Simulation summary

Compound, Symmetry, Method, Remark, Result
La2Fe2O3Te2, "I4/mmm, no. 139", r²SCAN, -, formation energy -2.10 eV/atom
K2Au2SbTe, "P-6m2, no. 187", r2SCAN+rVV10, -, density 6.48 g/cm³; energy above competing phases 53 meV/atom; cohesive energy 3.03 eV/atom; states at Fermi level 0.46 per eV per atom
CsCdAuS2, "Cmme, no. 67", HSE, -, calculated least direct gap 3.50 eV; density 5.68 g/cm³; energy above competing phases 1 meV/atom
Nb3V, "Fm-3m, no. 225", PET-OMAD-S (machine-learned potential), -, volume 16.4 Å³/atom
CaMnCr2O6, "Amm2, no. 38", r2SCAN+U, -, formation energy -2.48 eV/atom
dolomite-type BaTi(BO3)2, R-3, r²SCAN, -, "electronic permittivity 3.82; lowest optical vibration at Γ 89 cm⁻¹; highest vibration at Γ, with the longitudinal shift 1403 cm⁻¹; lowest polar vibration 89 cm⁻¹; static birefringence 0.33"
CdMnI4, C2/m, r2SCAN+U+rVV10, -, net magnetic moment 0.00 μB/atom
KCdP, "P63/mmc, no. 194", HSE, -, calculated least direct gap 1.03 eV
AgCuS, "Cmcm, no. 63", LDA, doubtful: it includes the strain energy of another functional's geometry, formation energy -0.12 eV/atom
BiOAt, "Pnma, no. 62", r2SCAN+rVV10, -, "hole mass in the heaviest direction 3.94 mₑ; holes' distance to the next band at their edge 0.34 eV; electrons' least distance to the next band, among the states near their edge 0.00 eV; holes' least distance to the next band, among the states near their edge 0.00 eV"
KCdAs, P4/nmm, r2SCAN+rVV10, -, density 4.65 g/cm³; energy above competing phases -116 meV/atom; cohesive energy 2.33 eV/atom
RbAgScF6, "Imma, no. 74", r2SCAN+rVV10, -, density 3.82 g/cm³; energy above competing phases 82 meV/atom; cohesive energy 4.51 eV/atom